Calculated properties

Crystal & Symmetry & System & Theory & Electron work function [eV] \\
\hline
tetragonal CaIrSi$_3$ & I4mm, tetragonal & (101) slab, terminated by half a layer of Ca, with Si beneath & DFT-r2SCAN & 3.3 \\
V7Ge & Pm-3 & (110) surface, ending in VGe over 2 V & DFT-r2SCAN & 4.0 \\
monoclinic Ba$_4$GaO & P2$_1$/m, monoclinic & (101) slab, Ba-terminated, with Ba and Ga beneath & DFT-r2SCAN & 2.2 \\
tetragonal MnCoSn$_4$ & I422, tetragonal & (100) slab, 12.9 Å film & DFT-PBEsol & 4.3 \\